{"formula": "B2O3-I", "xc": "a learned potential, quasi-harmonic to first order, at constant pressure, without any electrons' part, on a structure that the potential relaxed and DFT didn't", "constant-pressure heat capacity at 300 K from a machine-learning potential [J/(mol K)]": 62.0, "measured": "heat capacity 62.93 J/(mol K) (α (hexagonal), single crystal)"}
{"formula": "Rh4Ni5V4", "sg": "I4/m", "xc": "r²SCAN", "hull distance [meV per atom]": 72, "cohesive energy (E_coh) [eV/atom]": 5.15, "total DOS at the Fermi energy [per eV per atom]": 0.99, "unenhanced Sommerfeld coefficient γ [mJ/(mol K²)]": 30.3, "volumetric mass density [g/cm³]": 9.40}
{"formula": "Ca4Al6O13", "sg": "I-43m", "xc": "r²SCAN, quasi-harmonic to first order, at constant pressure, with the electrons' part, if any", "heat capacity at constant pressure at 300 K (r2SCAN) [J/(mol K)]": 400}
{"formula": "glassy (Al2O3)0.573(SiO2)0.291(La2O3)0.137", "xc": "r²SCAN+rVV10", "remark": "a learned potential made the glass", "phonon entropy Sph (T = 300 K) [k_B per atom]": 1.85, "zero-point vibrational energy [meV per atom]": 87.5}
{"formula": "OsWV2", "sg": "Fm-3m", "xc": "r²SCAN", "hull distance [meV per atom]": 20, "cohesive energy (E_coh) [eV/atom]": 6.66, "total DOS at the Fermi energy [per eV per atom]": 0.46, "unenhanced Sommerfeld coefficient γ [mJ/(mol K²)]": 4.28, "volumetric mass density [g/cm³]": 14.19, "formation energy with SOC [eV/atom]": -0.304}
{"formula": "Ni2In-type GaPtMn", "xc": "r²SCAN", "hull distance [meV per atom]": 0.0, "cohesive energy (E_coh) [eV/atom]": 4.57, "total DOS at the Fermi energy [per eV per atom]": 0.30, "unenhanced Sommerfeld coefficient γ [mJ/(mol K²)]": 2.10, "volumetric mass density [g/cm³]": 11.74, "formation energy with SOC [eV/atom]": -0.637}
{"formula": "Ru12La2Si7", "sg": "P-6", "xc": "r²SCAN", "hull distance [meV per atom]": 63, "cohesive energy (E_coh) [eV/atom]": 6.10, "total DOS at the Fermi energy [per eV per atom]": 0.86, "unenhanced Sommerfeld coefficient γ [mJ/(mol K²)]": 42.8, "volumetric mass density [g/cm³]": 8.80}
{"formula": "Al9Ga2Ca3", "sg": "Immm", "xc": "r²SCAN", "hull distance [meV per atom]": 65, "cohesive energy (E_coh) [eV/atom]": 3.40, "total DOS at the Fermi energy [per eV per atom]": 0.32, "unenhanced Sommerfeld coefficient γ [mJ/(mol K²)]": 10.5, "volumetric mass density [g/cm³]": 2.96}
{"formula": "HfAg3NaSe4", "sg": "P-43m", "xc": "r²SCAN+rVV10", "phonon entropy Sph(50 K) [J/(mol K)]": 81.9, "phonon entropy Sph(100 K) [J/(mol K)]": 176.4, "phonon entropy Sph(200 K) [J/(mol K)]": 308.7, "phonon entropy Sph(298 K) [J/(mol K)]": 394.2, "phonon entropy Sph(600 K) [J/(mol K)]": 548.1, "phonon entropy Sph(1000 K) [J/(mol K)]": 661.5}
{"formula": "LaV2Si2C", "sg": "P4/mmm", "xc": "r²SCAN", "hull distance [meV per atom]": 41, "cohesive energy (E_coh) [eV/atom]": 5.71, "total DOS at the Fermi energy [per eV per atom]": 0.41, "unenhanced Sommerfeld coefficient γ [mJ/(mol K²)]": 5.76, "volumetric mass density [g/cm³]": 5.48}
{"formula": "AuCoFeV", "sg": "Pmmm", "xc": "PBEsol+DMFT", "electronic heat capacity coefficient [mJ/(mol K²)]": 22.772}
{"formula": "IrFe8", "sg": "I4/mmm", "xc": "PBEsol+DMFT", "electronic heat capacity coefficient [mJ/(mol K²)]": 64.737}